First-principles data

Calculations on Sr2Al2SiO7 (space group P21) with HSE06 yield a high-frequency dielectric constant ε∞ of 2.72, a refr. index of 1.65, a refractive index anisotropy (Δn) of 0.002, a below-gap reflectance of 0.060 and an αel of 14.1 Å³ per formula unit.